DFT results

Calculations on Cd5TeSe4 (space group P3m1) with r2SCAN+rVV10 and r2SCAN yield a C11 of 70.4 GPa, a C12 of 44.3 GPa, a C13 of 37.7 GPa, a C33 of 80.1 GPa, a C44 of 11.5 GPa and a C14 of -0.6 GPa.